At the r2SCAN meta-GGA level, In1 La2 Y2 in R-3m shows a N(EF) of 0.90 per eV per atom.
According to r2SCAN+rVV10, Bi1 Cl6 K2 Rb1 in R3 has an average electron effective mass of 3.40 m_e.
At the PET-OMAD-S (machine-learned potential) level, Au1 Cs5 P2 in R-3m shows a C44 of 4.69 GPa, a highest Γ-point phonon frequency of the simulation cell of 305.1 cm⁻¹, a polycrystalline Poisson's ratio ν (Hill average) of 0.325, a longitudinal sound speed in the polycrystalline material of 2.315 km/s, an aggregate shear-wave velocity VS of 1.179 km/s and a Debye temperature from elastic wave velocities of 119.3 K.
At the LAK level, Nb5WGa2 in P-4m2 (remark: doubtful: it includes the strain energy of another functional's geometry) shows a formation energy referenced to the Pm-3n phases of W3Ga and Nb3Ga of 21.55 meV per atom.
At the r2SCAN with HSE06 band edges level, a Pb-on-Bi substitution in Bi6 Ca1 O20 V4 in P-1 (most favourable growth environment for this defect, position 2i, (x, y, z) = (0.2, 0.71, 0.67)) shows a ΔHf (EF = E_VBM + Eg/2) of 0.33 eV.
At the PBEsol+SOC level, Br6 K2 V1 in Fm-3m shows a DOS near EF (about ±0.4 eV) of 0.450 states/eV per atom, a maximum atom-resolved spin moment of 1.099 μ_B and a maximum on-site orbital magnetic moment (absolute value) of 0.099 μ_B.
According to r2SCAN meta-GGA, Au2 Cu5 Pd4 in C2/m has a Pd 4d partial density of states at the Fermi level per eV per Pd atom of 0.36, a Cu 3d partial density of states at the Fermi level per eV per Cu atom of 0.12 and an Au 5d partial density of states at the Fermi level per eV per Au atom of 0.083.
According to r2SCAN meta-GGA, Hf3 N6 Sc1 Y2 in C2/m has a stiffness coefficient c46 of -5.3 GPa.
At the r2SCAN+rVV10 with HSE06 band edges level, S on Mo's site in WMoS4 in P-6m2 (in the growth that favours it most) (remark: further charges may be stable) shows a charge-state 0 formation energy (EF at the VB maximum) of 3.45 eV, a charge-state -1 formation energy (EF at the VB maximum) of 4.19 eV and a charge-state -2 formation energy (EF at the VB maximum) of 5.62 eV.
According to r2SCAN with HSE06 band edges, a N-on-B antisite in boron nitride in F-43m (in the growth regime where the defect forms most readily) has a charge-state +2 formation energy (EF at the VB maximum) of 4.62 eV, a charge-state +1 formation energy (EF at the VB maximum) of 6.15 eV, a charge-state 0 formation energy (EF at the VB maximum) of 9.21 eV, a charge-state -1 formation energy (EF at the VB maximum) of 13.89 eV and a charge-state -2 formation energy (EF at the VB maximum) of 19.42 eV.
According to r2SCAN meta-GGA, N1 S3 Tb3 in Pnma has a stiffness coefficient c11 of 122 GPa, a stiffness coefficient c12 of 46.2 GPa, a stiffness coefficient c13 of 46.0 GPa, a stiffness coefficient c22 of 163 GPa, a stiffness coefficient c23 of 56.2 GPa and a stiffness coefficient c33 of 94.9 GPa.
According to r2SCAN meta-GGA, Sc4PtAu3 in Pmmm has a bulk elastic modulus of 124 GPa.